Simulation summary

Calculations on the calcium magnesium phosphide Ca$_2$MgP$_2$ (Cmc2$_1$, No. 36) with r2SCAN+rVV10, with polar phonons by Feynman's polaron yield an effective mass of the large electron polaron of 0.455 mₑ. Calculations on GeHg$_2$Se$_4$ (I$\bar{4}$, No. 82) with r2SCAN+rVV10, with polar phonons by Feynman's polaron yield an effective mass of the large electron polaron of 0.097 mₑ. Calculations on defect chalcopyrite HgGa2Se4 (I-4) with r2SCAN+rVV10, with polar phonons by Feynman's polaron yield an effective mass of the large electron polaron of 0.151 mₑ and a large-polaron mass m$_{pol}$ (holes) of 0.695 mₑ. With r2SCAN+rVV10, we obtain for the magnesium beryllium selenide MgBeSe$_2$ (I$\bar{4}$2d, No. 122) an effective mass of the large electron polaron of 0.431 mₑ, a dimensionless Fröhlich parameter α (electrons) of 0.70, a Fröhlich polaron binding energy for electrons of 36.7 meV, a Fröhlich polaron coupling constant α$_h$ of valence-band holes of 1.06, a hole Fröhlich polaron binding energy E$_{pol}$ of 55.7 meV and an average LO phonon energy of 52 meV.